Simulation summary

We ran r2SCAN shifted to the HSE06 gap on InAlF₄ in C2/c, #15 and found that its long-wavelength refractive index is 1.83, its high-frequency relative permittivity is 3.33, its optical constant n at 589 nm is 1.91, its zero-frequency electronic birefringence Δn(0) is 0.229, its birefringence at 589 nm is 0.323 and its Abbe no. is 12. We ran DFT-r2SCAN on InTa2S4 in Imm2 and found that its bulk modulus is 54 GPa.